When Cd2 K1 Na1 P2 [Pnnm] is calculated with r2SCAN, the formation energy from the elements is -0.42 eV per atom.
When I1 S1 Sb2 [R-3m] is calculated with rev-vdW-DF2, the formation energy from the elements is -0.20 eV per atom.